hexagonal WCuSe2 [P63mc]
functional: hybrid DFT (HSE06)
volume of the conventional unit cell: 144.5 Å³
number of formula units Z: 2

hexagonal CrSe [P63/mmc]
functional: DFT (PBEsol)
volume of the conventional unit cell: 67.70 Å³
number of formula units Z: 2

monoclinic Co4AsP3Se4 [Cm]
functional: DFT (r2SCAN)
volume of the conventional unit cell (24 atoms): 364.1 Å³
volume per atom: 15.17 Å³

Rb2CoCl4 [Pnma]
functional: r2SCAN+U+rVV10
volume of the conventional unit cell (Z = 4): 820.7 Å³